{"formula": "Sn3GaPd4Ba2", "sg": "P-4m2", "xc": "DFT (r2SCAN)", "states at Fermi level with spin-orbit coupling [per eV per atom]": 0.64}